Simulation summary

| Crystal | Symmetry | System | Theory | δ(Sn) relative to CaSnO3 or SnO2 [mm/s] | Sn Mössbauer ΔE_Q [mm/s] | EFG tensor eigenvalue V_zz for Sn [×10²¹ V/m²] | η of the EFG at Sn |
|---|---|---|---|---|---|---|---|
| PuAgSn | P63/mmc | 119Sn Mössbauer spectrum | DFT (r2SCAN) | 1.91 | -0.94 | 11.3 | 0.00 |
| Au4Zn4Sn | I4/m | Sn-119 Mossbauer data | DFT (r2SCAN) | 2.89 | 0.03 | -0.37 | 0.00 |
| Mg7InSn2 | I4/mmm | Sn-119 Mossbauer data | DFT (r2SCAN) | 1.81 | -0.43 | 5.19 | 0.00 |
| LiGaSnSe4 | I-4 | 119Sn Mössbauer spectrum | r²SCAN+rVV10 | 1.58 | 0.02 | -0.28 | 0.00 |
| Ti4SnSe8 | R-3m | Sn-119 Mossbauer data | DFT (r2SCAN) | 3.69 | 0.27 | -3.27 | 0.00 |
| Y2Al2Sn | P4/mbm | Sn-119 Mossbauer data | DFT (r2SCAN) | 1.73 | 0.73 | -8.83 | 0.00 |
| CaSn2Sb | P4/mmm | Sn-119 Mossbauer data | r²SCAN+rVV10 | 2.70 | 1.05 | -11.3 | 0.87 |
| KHgSnBr5 | C2/c | Sn-119 Mossbauer data | r²SCAN+rVV10 | 4.21 | 0.60 | -7.28 | 0.09 |